{"compound": "Ti2Ni4GaAl", "space_group": "P4/mmm", "method": "r2SCAN", "EFG tensor eigenvalue Vzz for Ni [×10²¹ V/m²]": 0.03, "EFG tensor eigenvalue Vzz for Ga [×10²¹ V/m²]": 0.18, "η of the EFG at Ga": 0.00, "magnitude of CQ(Ga) [MHz]": 0.738, "highest pure quadrupole resonance frequency of gallium [MHz]": 0.369, "EFG tensor eigenvalue Vzz for Al [×10²¹ V/m²]": -0.05}
{"compound": "BaPa2Se5", "space_group": "I4/mcm, tetragonal", "method": "HSE06", "computed band gap Eg [eV]": 0.56}
{"compound": "c-BAs", "system": "Be atom occupying a B lattice site next to an As-site vacancy", "method": "HSE06", "remark": "Be_B–v_As can rearrange into a lower defect; shallow levels aren't counted", "highest stable charge state [e]": 0}
{"compound": "TiNi6Zn", "space_group": "P4/mmm, tetragonal", "system": "Fe atom occupying a Ni lattice site (site 2 of 2), 1-in-24 replacement", "method": "PET-OMat-S (machine-learned potential)", "substitutional energy [eV]": 0.41}
{"compound": "MgRu2O6", "space_group": "Pbcn", "method": "HSE06", "computed Eg^dir [eV]": 1.69}
{"compound": "Sb6SSe3Te5", "space_group": "Cm, monoclinic", "system": "two-dimensional (2D) nanosheet, 1 layer thick", "method": "SevenNet-0+D3(BJ) (machine-learned potential)", "cleavage energy Ecl [J/m2]": 0.42}
{"compound": "Y2CuS", "space_group": "Cmcm, orthorhombic", "method": "r2SCAN", "formation energy per atom [eV atom⁻¹]": -1.28}
{"compound": "LaFe2P2(001) surface", "space_group": "I4/mmm, tetragonal", "system": "P-terminated, with 2 Fe beneath", "method": "r2SCAN", "E_vac − EF [eV]": 5.41}
{"compound": "La2Sb(101) surface", "space_group": "P4/nmm, tetragonal", "system": "film thickness 8.2 Å", "method": "r2SCAN", "surface energy γ [J/m2]": 0.96}
{"compound": "TiSnO3", "space_group": "I4/m", "method": "r2SCAN+rVV10", "energy above hull (E_hull) [meV/atom]": 55, "E_coh [eV atom⁻¹]": 5.94, "calculated density [g cm⁻³]": 5.06, "energy of formation including the spin-orbit interaction [eV atom⁻¹]": -2.553}
{"compound": "Hg3TiO2F6", "space_group": "R-3m", "method": "r2SCAN+rVV10", "occupation n_5d per Hg atom": 9.8, "DOS-weighted average of E − E_VBM over occupied Hg 5d states [eV]": -4.99, "occupation n_3d per Ti atom": 1.8, "DOS-weighted average of E − E_VBM over occupied Ti 3d states [eV]": -5.43, "occupation n_2p per O atom": 5.1, "DOS-weighted average of E − E_VBM over occupied O 2p states [eV]": -2.54}
{"compound": "Sr(N3)2(011) surface", "space_group": "Fddd, orthorhombic", "system": "N-terminated, with N, N and Sr beneath", "method": "r2SCAN", "occupied surface-state energy referenced to the valence band top [eV]": 0.17, "scalar surface stress ½ Tr f (positive if tensile) [N/m]": 0.4}